formula & space group & theory & result \\
\hline
Pd3Si2Ta & P4/mmm & HISS & conventional cell volume (6 atoms) 86.74 Å³ \\
thallium(I) orthophosphate & P63 & r2SCAN+rVV10 & conventional cell volume (16 atoms) 297.4 Å³; volume per atom 18.59 Å³ \\
AuScZn & P-62m & PET-MAD-S 1.6 (machine-learned potential) & conventional cell volume 161.8 Å³; number of atoms in the cell 9 \\
Cd4Hg3I2Te6 & Cm & r2SCAN+rVV10 & conventional cell volume (Z = 2) 1066 Å³ \\
C7H3F2P & P21/m & rVV10 & conventional cell volume 332.5 Å³; number of atoms in the cell 26; volume per atom 12.79 Å³ \\
Ca2NbO6Sc & I4/m & SevenNet-l3i5 (machine-learned potential) & conventional cell volume (20 atoms) 255.3 Å³ \\
GaAl3N4 & P-43m & MACE-MPA-0 (machine-learned potential) & conventional cell volume 87.29 Å³; number of atoms in the cell 8; volume per atom 10.91 Å³ \\
ordered Ag2S0.5Te0.5 & R-3m & PET-MAD-S 1.6 (machine-learned potential) & conventional cell volume (hexagonal axes, 18 atoms) 404.0 Å³ \\